We ran r²SCAN on ordered PdIn₀.₂₅Al₀.₇₅ [#146] and found that its imaginary part of the interband dielectric function at 3 eV is 13 and its imaginary part of the interband dielectric function at 5 eV is 6.3.

When La₄Ti₅O₂S₁₂ [#38] is calculated with r²SCAN, the E_VBM − E_VBM(opposite spin) is 0.05 eV and the E_CBM(opposite spin) − E_CBM is 0.33 eV.

When a S vacancy defect in AgInTeS [#9] (at the allowed chemical potentials that minimize its formation energy) is calculated with r2SCAN+rVV10 with HSE06 band edges, the defect formation energy at the valence band maximum (q = +2) is 1.26 eV, the defect formation energy at the valence band maximum (q = 0) is 1.24 eV, the defect formation energy at the valence band maximum (q = -1) is 2.28 eV and the defect formation energy at the valence band maximum (q = -2) is 3.65 eV.

When LaMg₅Ga₃ [#63] is calculated with r²SCAN, the dNN(Mg–Ga) is 2.69 Å and the dNN(La–Ga) is 3.29 Å.

When amorphous Hf67Zr25Al8 oxide is calculated with r2SCAN+rVV10 (remark: a learned potential made the glass), the material density is 8.15 g cm⁻³.

When Sr₂SnMoO₆ [#14] is calculated with r2SCAN+U (remark: without LO-TO splitting), the top zone-centre optical mode is 780 cm-1.

When niobium(IV) sulfide (NbS₂) [#194] is calculated with HSE, the magnitude of the largest Nb magnetic moment within atomic spheres is 0.45 μ_B.

We ran r2SCAN+rVV10 shifted to the HSE06 gap on C₂₂H₁₀Br₂F₄ [#2] and found that its RI (long-wavelength limit) is 1.96, its electronic contribution to the dielectric constant is 3.82, its real refractive index (589 nm) is 2.10, its long-wavelength birefringence is 0.698, its 589 nm birefringence is 0.936 and its threshold energy for direct absorption of 1 per micrometer is 3.19 eV.

We ran r2SCAN+rVV10 with HSE06 band edges on interstitial Bi in bismuth(III) iodide (BiI₃) [#162] (Δμ from equilibrium with the host's decomposition products) (remark: further charges may be stable) and found that its defect formation energy at the valence band maximum (q = +3) is -3.55 eV, its defect formation energy at the valence band maximum (q = +2) is -1.56 eV, its defect formation energy at the valence band maximum (q = +1) is -0.14 eV, its defect formation energy at the valence band maximum (q = 0) is 1.82 eV and its defect formation energy at the valence band maximum (q = -1) is 3.37 eV.

When a randomly mixed alloy of Zn₀.₇₅Ni₀.₂₅O [#186] is calculated with r²SCAN, the mean absolute spin magnetic moment within Ni atomic spheres is 1.58 μ_B.

When MgZrNiZn [F-43m] is calculated with r²SCAN, the computed electronic band gap is 0.00 eV.

When K2SrUSe4 [P2/m] is calculated with HSE, the computed electronic band gap is 2.30 eV.

When the GaN/a-Ho₀.₉Si₀.₁O₁.₅₅ interface is calculated with r2SCAN with hybrid band edges (remark: a learned potential made the glass; 4f levels left out), the VBO (barrier for holes from GaN into Ho₀.₉Si₀.₁O₁.₅₅) is 0.992 eV.

When K₂Ag₂GeS₄ [#70] is calculated with r²SCAN (remark: without LO-TO splitting), the top zone-centre optical mode is 391 cm-1.

We ran r2SCAN+rVV10 on SrSn₂Cl₆·5H₂O [#15] and found that its band-gap shift per unit pressure is -68.1 meV/GPa, its computed volumetric deformation potential of the energy gap is 1.39 eV, its computed derivative of the smallest direct gap with respect to ln V is 0.94 eV and its modulus of hydrostatic compression is 20.5 GPa.

We ran HSE on substitutional Zr on the Hf site in HfMoCr₄ [#216] (sublattice concentration 1/4) and found that its electronic density of states near the Fermi level (within about 0.4 eV) is 0.624 states/eV per atom.

When trizinc diarsenate (Zn₃(AsO₄)₂) [#14] is calculated with r²SCAN, the phonon free energy Fph(50 K) is 70 meV per atom, the phonon free energy Fph(100 K) is 68 meV per atom, the phonon free energy Fph(200 K) is 58 meV per atom, the phonon free energy Fph(298 K) is 41 meV per atom, the phonon free energy Fph(600 K) is -48 meV per atom and the phonon free energy Fph(1000 K) is -221 meV per atom.

When Nb₃C₂ [#127] is calculated with r²SCAN, the formation energy is -0.29 eV per atom.

We ran r²SCAN on ScRuPdIn [#216] and found that its mean atomic volume is 16.7 Å³/atom.

We ran r2SCAN+U shifted to the HSE06 gap on ScWF₆ [#148] and found that its threshold energy for direct absorption of 1 per micrometer is 3.80 eV, its computed offset of the absorption onset above the band gap is 0.00 eV, its threshold energy for direct absorption of 10 per micrometer is 3.88 eV, its direct optical absorption coefficient α at λ = 589 nm is 0.00 per μm and its ideal PCE at 0.5 μm absorber thickness (direct transitions only) is 0.3 %.

We ran r2SCAN+rVV10 on the (101) surface plane of Sr₂Sb [#139] (top layer Sr, then Sr and Sb) and found that its work function is 2.27 eV.

We ran r²SCAN on Mg₅Ag₅Zn₂ [#166] and found that its wavelength at the reflectance minimum is 580 nm and its R at the reflectance dip is 57 %.

When SrSiH₆ [#166] is calculated with r²SCAN, the VB1–VB2 splitting is 0.00 eV.

We ran HSE on Y7InSe5 [Cmcm] and found that its computed electronic band gap is 0.00 eV.

When C₄H₁₂N₂O₁₀P₂V₂ [#14] is calculated with r2SCAN+U+rVV10, the largest magnetic moment from the spin density integrated over an atomic sphere is 0.71 μ_B and the energy difference E_non-AM − EAM between the most stable non-altermagnetic and altermagnetic orders is 0.0 meV per magnetic atom.

We ran PBE0 on a defect pair of substitutional F on the O site and substitutional C on the O site in monoclinic hafnium(IV) oxide [#14] (remark: at or just beyond a band edge in HSE06) and found that its (1-/2-) charge transition level above the VBM is 6.21 eV and its (1-/2-) charge transition level below the CBM is 0.24 eV.

When substitutional As on the Se site (site 2 of 4) in TlSbSe₂ [#1] (sublattice concentration 1/24) is calculated with AK13, the total magnetization of the cell is 0.998 μ_B and the maximum site-projected spin moment is 0.373 μ_B.

We ran r²SCAN on Ce₂(CN₂)N₂ [#164] (calculated at 300 K) and found that its v_median of heat carriers along the axis of smallest κ is 2.6 km/s.

We ran r2SCAN+rVV10 on tetragonal Pd₄S(110)/hexagonal Si₃N₄(101̄0) and found that its minimum distance across the interface d_min is 2.15 Å and its dipole potential step across the interface is -0.69 eV.

When Cu₂HfTeSe₂ [#12] is calculated with r²SCAN, the electron effective mass me* along the b direction is 0.33 m_0, the effective mass of electrons at an angle of 13° to [101] is 1.4 m_0 and the me* at 23° from c is 2.2 m_0.

We ran r2SCAN+rVV10 on PdAu2Bi4 [C2/m] and found that its stiffness matrix element C44 is 20.2 GPa, its stiffness matrix element C55 is 24.1 GPa, its stiffness matrix element C66 is 20.8 GPa, its stiffness matrix element C15 is -12.6 GPa, its stiffness matrix element C25 is -2.3 GPa and its stiffness matrix element C35 is 1.2 GPa.

When C₉H₁₄O₂ [#4] is calculated with r2SCAN+rVV10, the [101̄] hole mass is 2.8 m_0 and the m*h,b is 4.0 m_0.